First-principles data

PBEsol, with HSE06's band energies run on Cd2SiO4 [I-42m], carriers: electrons finished: DOS effective mass m*d of electrons with HSE06 band energies = 0.37 m₀